First-principles data

Q: What does PBE give for Li7SbS2 (space group I41md)?
A: The conventional cell volume is 662.4 Å³ and the number of atoms in the cell is 40.

Q: What does r²SCAN give for CaLi2Nb4O8 (space group P2/m)?
A: The conventional cell volume (Z = 1) is 163.8 Å³ and the volume per atom is 10.92 Å³.

Task: estimate the r2SCAN+rVV10 result for Cs4Pa3PuS12 (space group Im-3m).
Answer: conventional cell volume (40 atoms) 1158 Å³

Q: What does PET-MAD-S 1.6 (machine-learned potential) give for ordered YSc0.5In0.5N2 (space group R3m)?
A: The conventional cell volume (hexagonal axes) is 319.1 Å³ and the number of atoms in the cell is 24.

Q: What does rev-vdW-DF2 give for C2N2VZr3 (space group P-6m2)?
A: The conventional cell volume (Z = 1) is 91.06 Å³.

Task: estimate the PBEsol result for HfO4Sn (space group Pmn21).
Answer: conventional cell volume 148.1 Å³ and number of formula units Z 2

Task: estimate the MACE-MPA-0 (machine-learned potential) result for LaTiNO2 (space group Pmma).
Answer: conventional cell volume 124.8 Å³ and number of atoms in the cell 10

Task: estimate the r2SCAN+rVV10 result for β-K2SO4-type MoO4Rb2.
Answer: conventional cell volume (Z = 4) 550.5 Å³ and volume per atom 19.66 Å³

Q: What does r²SCAN give for ordered Sr0.5Ca0.5FeO3 (space group R32)?
A: The conventional cell volume (hexagonal axes, 30 atoms) is 327.6 Å³ and the volume per atom is 10.92 Å³.

Task: estimate the optB88-vdW result for PdPtSe2Te2 (space group Pm).
Answer: conventional cell volume (6 atoms) 142.3 Å³

Task: estimate the LDA result for BiClHgZn (space group P3m1).
Answer: conventional cell volume 118.3 Å³ and number of formula units Z 1

Q: What does PET-MAD-S 1.6 (machine-learned potential) give for ordered AlAs0.5P0.5 (space group P3m1)?
A: The conventional cell volume is 86.94 Å³ and the number of atoms in the cell is 4.